crystal & space group & theory & result \\
\hline
CdHg3S4 & R3m & GGA-PBEsol & conventional cell volume (hexagonal axes) 608.3 Å³; number of atoms in the cell 24 \\
BiAs5Se6Te3 & P3m1 & HSE06+D3 & unit cell volume (15 atoms) 377.7 Å³; volume per atom 25.18 Å³ \\
RbCrS$_{2}$ & #160 & HSE & unit cell volume (hexagonal axes) 259.4 Å³; number of formula units Z 3 \\
GaAlN2 & P3m1 & r²SCAN & unit cell volume 43.67 Å³; number of formula units Z 1; volume per atom 10.92 Å³ \\
In2CuSn & P21/m & GGA-PBE & conventional cell volume 188.8 Å³; number of formula units Z 2 \\
CuV$_{2}$S$_{4}$ & #227 & rVV10 & conventional cell volume 972.7 Å³; number of formula units Z 8; volume per atom 17.37 Å³ \\
Hf$_{2}$Co$_{2}$Ag & #127 & vdW-DF3-opt2 & unit cell volume (10 atoms) 156.2 Å³ \\
YTiCu$_{5}$Pd & #25 & r²SCAN & unit cell volume 118.2 Å³; number of atoms in the cell 8 \\
Mg$_{2}$Zn$_{3}$Se$_{4}$Te & #160 & SevenNet-l3i5 (machine-learned potential) & volume of the unit cell (hexagonal axes) 786.5 Å³; number of formula units Z 3; volume per atom 26.22 Å³ \\
InLuC3N6 & No. 161 & HSE & volume of the conventional unit cell (hexagonal axes) 978.2 Å³; number of atoms in the cell 66; volume per atom 14.82 Å³ \\
O1-nickel(IV) oxide & - & r²SCAN+U+rVV10 & cell volume 28.89 Å³; number of atoms in the cell 3; volume per atom 9.630 Å³ \\
CoNi2Zn2P2S2 & Amm2 & r²SCAN+rVV10 & unit-cell volume (144 atoms) 2225 Å³; volume per atom 15.45 Å³ \\
MgCd$_{2}$Te$_{3}$ & #8 & r²SCAN & volume of the unit cell (Z = 2) 416.6 Å³ \\
HfNi6Zn & P-6m2 & GGA-PBEsol & cell volume 94.02 Å³; number of atoms in the cell 8; volume per atom 11.75 Å³ \\
AgLiAl$_{2}$Se$_{4}$ & #82 & PBE0+SOC & volume of the conventional unit cell (16 atoms) 383.3 Å³; volume per atom 23.96 Å³ \\
InGaS$_{3}$ & #12 & PET-OMAD-S (machine-learned potential) & volume of the unit cell (20 atoms) 428.9 Å³ \\
Ba$_{2}$Sb$_{3}$ & #14 & r²SCAN+rVV10 & conventional cell volume 1496 Å³; number of formula units Z 8 \\
NaSi (sodium monosilicide) & #15 & r²SCAN+rVV10 & unit cell volume 743.4 Å³; number of formula units Z 16 \\
zincblende cadmium(II) selenide & - & r²SCAN+D3(BJ)-ATM & volume of the unit cell (8 atoms) 227.9 Å³ \\
ordered Cd$_{0.25}$Zn$_{0.75}$Se$_{0.75}$Te$_{0.25}$ & #8 & OFR2 & conventional cell volume 401.6 Å³; number of atoms in the cell 16 \\
BaRh$_{3}$B$_{2}$ & #191 & r²SCAN & unit cell volume (Z = 1) 84.60 Å³ \\
Re$_{2}$Fe$_{21}$C$_{6}$ & #225 & GGA-PBE & unit cell volume (Z = 4) 1140 Å³; volume per atom 9.830 Å³ \\
L12 FeNi$_{3}$ & #221 & vdW-DF2 & conventional cell volume 48.00 Å³; number of formula units Z 1 \\
YBO$_{3}$ (yttrium orthoborate) & #221 & GGA-PBE & volume of the conventional unit cell 42.53 Å³; number of formula units Z 1 \\